DFT results

Ga8 Ge1 (010) (space group No. 69) / r2SCAN / E<sub>vac</sub> − E<sub>F</sub> 4.04 eV